Computed values

Cu4Mg2TiSnS2Te6 (space group Cm) / DFT (PBEsol) / unit cell volume (32 atoms): 834.6 Å³ / volume per atom: 26.08 Å³